DFT results

## half-Heusler TiCoSb [F-43m]
PBE0 results
spin magnetic moment of Ti: 0.00 μ_B
spin magnetic moment of Co: 0.00 μ_B